monoclinic Al₆Sr₅ (space group C2/m) by r2SCAN (remark: the magnetic order is undecided) => magnetic moment 0.75 μB per formula unit
CaCoAlO4 (space group P21/m) by r2SCAN => magnetic moment 0.00 μB per formula unit
tetragonal CoGaGe (space group P4/nmm) by r2SCAN (remark: other calculations of this phase find no net moment) => magnetic moment 0.63 μB per formula unit
trigonal Mo₄N₁₅Ti₁₂ (space group P3̄m1) by r2SCAN => magnetic moment 0.00 μB per formula unit
anti-K2NiF4-type Ba₄Bi₂O by r2SCAN+rVV10 => magnetic moment 0.00 μB per formula unit
tetragonal FeMn₂Pd₂Pt (space group P4mm) by LDA+SOC (remark: not the ground state) => magnetic moment 11.48 μB per formula unit
tetragonal AmCeIn₆ (space group P4/mmm) by r2SCAN => magnetic moment 0.00 μB per formula unit
trigonal Ag₃Co₄Ir (space group P3m1) by r2SCAN (remark: another spin order may be lower) => magnetic moment 7.91 μB per formula unit
orthorhombic Ge₃LiZn (space group Pmc2₁) by r2SCAN => magnetic moment 0.00 μB per formula unit
Fe9C (space group P63mc) by r2SCAN => magnetic moment 23.62 μB per formula unit
HgSbP (space group P3m1) by r2SCAN+rVV10 => magnetic moment 0.00 μB per formula unit
cubic Al₄Ir₆OsTi₄ (space group P4̄3m) by r2SCAN => magnetic moment 0.00 μB per formula unit
MnPt3O6 (space group Cmmm) by r2SCAN+U => magnetic moment 0.00 μB per formula unit
CoAu (space group P4/mmm) by WC (remark: another spin order may be lower) => magnetic moment 1.76 μB per formula unit
tetragonal Lu₂O₅Zr (space group I4̄m2) by r2SCAN => magnetic moment 0.00 μB per formula unit
tetragonal STa₉ (space group P4/nmm) by r2SCAN+D4 => magnetic moment 0.00 μB per formula unit
Mn2Mo3O8 (space group P3m1) by r2SCAN => magnetic moment 0.00 μB per formula unit
monoclinic B₁₀Bi₅O₂₄Tl (space group Pc) by HSE06+D3 => magnetic moment 0.00 μB per formula unit
BiSc2SbO8 (space group P2/c) by r2SCAN+rVV10 => magnetic moment 0.00 μB per formula unit
HfSiO4 (space group I41/amd) by HSE06 => magnetic moment 0.00 μB per formula unit
orthorhombic copper thiophosphate (Cu₃PS₄) (space group Pmn2₁) by r2SCAN => magnetic moment 0.00 μB per formula unit
cubic AlF₆LiNa₂ (space group Fm3̄m) by PBE => magnetic moment 0.00 μB per formula unit
tetragonal HgSnSr₂ (space group P4/mmm) by r2SCAN+rVV10 => magnetic moment 0.00 μB per formula unit
rhombohedral CoFe₇SnTa₃ (space group R3m) by PBEsol (remark: another spin order may be lower) => magnetic moment 10.67 μB per formula unit